Calculated properties

Y2InBi in Cmcm
functional: r2SCAN+rVV10
unit cell volume: 475.4 Å³
number of formula units Z: 4

W2TiSiC4 in P3m1
functional: optB86b-vdW
unit cell volume (Z = 1): 98.30 Å³

Sn5TeS4 in Cc
functional: r2SCAN
volume of the conventional unit cell: 1113 Å³
number of formula units Z: 4

Sc2In3N5 in R3m
functional: PBEsol
volume of the conventional unit cell (hexagonal axes, 30 atoms): 447.7 Å³